[PET-OMat-S (machine-learned potential)] monoclinic LiNiO2 [No. 12]: unit cell volume = 68.68 Å³, number of formula units Z = 2
[DFT (r2SCAN)] triclinic K4WO5 [No. 2]: conventional cell volume = 1068 Å³, number of atoms in the cell = 60, volume per atom = 17.80 Å³
[DFT-LDA] B2 ScCu: volume of the unit cell (2 atoms) = 31.58 Å³, volume per atom = 15.79 Å³
[MACE-MPA-0+D3(BJ) (machine-learned potential)] monoclinic In3Sb3SeTe5S3 [No. 8]: cell volume = 833.6 Å³, number of atoms in the cell = 30
[DFT (PBEsol)] orthorhombic TiMo2TaSi4 [No. 25]: unit-cell volume = 117.2 Å³, number of formula units Z = 1, volume per atom = 14.65 Å³
[HSE12] Ca2Pt5AuAl4 [Cmmm]: unit cell volume = 429.1 Å³, number of formula units Z = 2
[PBE+D3] trigonal MgCd3Te4 [No. 156]: volume of the conventional unit cell = 273.2 Å³, number of atoms in the cell = 8
[PET-MAD-S 1.6 (machine-learned potential)] monoclinic Zr3Ti6CN2 [No. 12]: volume of the unit cell = 367.0 Å³, number of formula units Z = 2
[DFT (r2SCAN)] orthorhombic Ba2HfReN5 [No. 74]: unit cell volume (36 atoms) = 598.3 Å³, volume per atom = 16.62 Å³
[DFT (PBEsol)] monoclinic NaSnF2I [No. 11]: volume of the conventional unit cell (Z = 2) = 226.9 Å³
[DFT (r2SCAN)] orthorhombic ZrFeAl [No. 63]: volume of the unit cell = 389.0 Å³, number of formula units Z = 8
[r²SCAN+D3] Na3Bi3O8 [P2/m]: unit cell volume (Z = 1) = 221.3 Å³
[DFT (r2SCAN)] monoclinic MgTi4N5 [No. 12]: unit cell volume (20 atoms) = 190.4 Å³
[r²SCAN+U] monoclinic Cu(ClO3)2 [No. 4]: conventional cell volume (18 atoms) = 250.7 Å³
[PBEsol+D3(BJ)] orthorhombic MgZnTe2 [No. 33]: unit cell volume = 482.8 Å³, number of formula units Z = 4
[DFT (r2SCAN)] triclinic Y17NiZr6O36 [No. 1]: cell volume = 867.6 Å³, number of formula units Z = 1, volume per atom = 14.46 Å³
[EAM (force field)] TaPt4 [I4/m]: cell volume V = 156.7 Å³, number of formula units Z = 2
[DFT (PBE)] zinc-blende ZnS [No. 216]: cell volume (Z = 4) = 161.0 Å³, volume per atom = 20.12 Å³
[PET-OMat-S (machine-learned potential)] HfTaPt4 [Pmmm]: unit cell volume = 101.2 Å³, number of formula units Z = 1
[rVV10] triclinic Al4Se3SCl4 [No. 1]: volume of the unit cell (12 atoms) = 308.5 Å³
[DFT (r2SCAN)] cubic In2GaO4 [No. 227]: unit cell volume = 726.3 Å³, number of formula units Z = 8
[DFT (PBE)] LiPt2Sn [P63/mmc]: conventional cell volume (8 atoms) = 144.5 Å³, volume per atom = 18.06 Å³
[DFT (PBEsol)] rock-salt TaC: volume of the conventional unit cell (Z = 4) = 87.74 Å³
[DFT (r2SCAN)] ZnAg3 [P63/mmc]: volume of the conventional unit cell = 131.9 Å³, number of atoms in the cell = 8